Calculations on LuNi2Ge2 (space group I4/mmm) with r2SCAN meta-GGA yield a compression modulus of 135 GPa. With r2SCAN meta-GGA, we obtain for MgNiH2 (space group P4/mmm) a compression modulus of 102 GPa. With PET-MAD-S 1.6 (machine-learned potential), we obtain for rhombohedral InGa₄NAs₄ (space group R3m) a compression modulus of 72 GPa. With r2SCAN meta-GGA, we obtain for tetragonal CaIrPdGa₂ (space group P4/nmm) a compression modulus of 115 GPa. With r2SCAN meta-GGA, we obtain for orthorhombic MnMo₅ (space group Cmmm) (remark: not the ground state) a compression modulus of 227 GPa. With r2SCAN+D3, we obtain for cubic CoPt₃ (space group Pm-3m) a compression modulus of 255 GPa. With PET-MAD-S 1.6 (machine-learned potential), we obtain for tetragonal Rb₂GeH₅F (space group I4mm) (on the lattice of Rb2SiH5F) a compression modulus of 20 GPa. Calculations on cubic TaNi₄Au (space group F-43m) with r2SCAN meta-GGA yield a compression modulus of 241 GPa.